{"compound": "triclinic C13H18BrNO2", "space_group": "P-1, triclinic", "method": "r²SCAN+rVV10", "elastic constant C45 [GPa]": 3.1, "elastic constant C46 [GPa]": -0.6, "elastic constant C56 [GPa]": 0.1}
{"compound": "LaBN2", "space_group": "P-1", "method": "DFT (r2SCAN)", "elastic constant C45 [GPa]": 16.4, "elastic constant C46 [GPa]": -1.5, "elastic constant C56 [GPa]": -0.5}
{"compound": "orthorhombic LiPbPO4", "space_group": "Pna2_1, orthorhombic", "method": "DFT (r2SCAN)", "elastic constant C11 [GPa]": 71.1, "elastic constant C12 [GPa]": 31.3, "elastic constant C13 [GPa]": 27.4, "elastic constant C22 [GPa]": 94.5, "elastic constant C23 [GPa]": 39.7, "elastic constant C33 [GPa]": 96.8}
{"compound": "orthorhombic Y2FeCu", "space_group": "Amm2, orthorhombic", "method": "DFT (r2SCAN)", "elastic constant C44 [GPa]": 33.0, "elastic constant C55 [GPa]": 34.2, "elastic constant C66 [GPa]": 35.1}
{"compound": "monoclinic K2Zn2Si8O19", "space_group": "C2, monoclinic", "method": "DFT (r2SCAN)", "elastic constant C11 [GPa]": 95.7, "elastic constant C12 [GPa]": 3.5, "elastic constant C13 [GPa]": 32.2, "elastic constant C22 [GPa]": 83.1, "elastic constant C23 [GPa]": 44.5, "elastic constant C33 [GPa]": 161}
{"compound": "tetragonal NdIrP", "space_group": "I4_1md, tetragonal", "method": "DFT (r2SCAN)", "elastic constant C11 [GPa]": 192, "elastic constant C12 [GPa]": 108, "elastic constant C13 [GPa]": 126, "elastic constant C33 [GPa]": 240, "elastic constant C44 [GPa]": 48.9, "elastic constant C66 [GPa]": 61.1}
{"compound": "BaSrSb4", "space_group": "Pm", "method": "r²SCAN+rVV10", "elastic constant C46 [GPa]": 3.3}
{"compound": "monoclinic Fe2Pd8Te", "space_group": "C2/m, monoclinic", "method": "DFT (r2SCAN)", "elastic constant C11 [GPa]": 223, "elastic constant C12 [GPa]": 135, "elastic constant C13 [GPa]": 115, "elastic constant C22 [GPa]": 196, "elastic constant C23 [GPa]": 138, "elastic constant C33 [GPa]": 209}
{"compound": "Co2As", "space_group": "P-62m", "method": "DFT (r2SCAN)", "elastic constant C11 [GPa]": 269, "elastic constant C12 [GPa]": 132, "elastic constant C13 [GPa]": 127, "elastic constant C33 [GPa]": 207, "elastic constant C44 [GPa]": 63.2}
{"compound": "tetragonal CuCoF4", "space_group": "I4/mcm, tetragonal", "method": "r²SCAN+U", "remark": "elastically unstable", "elastic constant C11 [GPa]": 119, "elastic constant C12 [GPa]": 146, "elastic constant C13 [GPa]": 71.0, "elastic constant C33 [GPa]": 255, "elastic constant C44 [GPa]": 35.0, "elastic constant C66 [GPa]": 48.7}
{"compound": "Sr2Au5Sn2", "space_group": "C2/m", "method": "DFT (r2SCAN)", "elastic constant C46 [GPa]": -7.7}
{"compound": "tetragonal Ba2NiCuN", "space_group": "P4/mmm, tetragonal", "method": "DFT (r2SCAN)", "elastic constant C11 [GPa]": 98.1, "elastic constant C12 [GPa]": 27.3, "elastic constant C13 [GPa]": 23.3, "elastic constant C33 [GPa]": 197, "elastic constant C44 [GPa]": 18.2, "elastic constant C66 [GPa]": 19.0}
{"compound": "Y3Mg3PdGa2", "space_group": "P-62m", "method": "DFT (r2SCAN)", "elastic constant C11 [GPa]": 114, "elastic constant C12 [GPa]": 36.7, "elastic constant C13 [GPa]": 52.1, "elastic constant C33 [GPa]": 104, "elastic constant C44 [GPa]": 58.8}
{"compound": "orthorhombic ZrPtSi", "space_group": "Pnma, orthorhombic", "method": "DFT (r2SCAN)", "elastic constant C11 [GPa]": 309, "elastic constant C12 [GPa]": 140, "elastic constant C13 [GPa]": 123, "elastic constant C22 [GPa]": 304, "elastic constant C23 [GPa]": 133, "elastic constant C33 [GPa]": 367}
{"compound": "triclinic C14H13NO6Zn", "space_group": "P-1, triclinic", "method": "r²SCAN+rVV10", "elastic constant C11 [GPa]": 37.5, "elastic constant C12 [GPa]": 25.8, "elastic constant C13 [GPa]": 39.1, "elastic constant C22 [GPa]": 58.1, "elastic constant C23 [GPa]": 35.4, "elastic constant C33 [GPa]": 72.6}
{"compound": "tetragonal MgIn4Sn5", "space_group": "P4/mmm, tetragonal", "method": "DFT (r2SCAN)", "elastic constant C11 [GPa]": 49.0, "elastic constant C12 [GPa]": 43.3, "elastic constant C13 [GPa]": 41.0, "elastic constant C33 [GPa]": 82.8, "elastic constant C44 [GPa]": 0.6, "elastic constant C66 [GPa]": 24.8}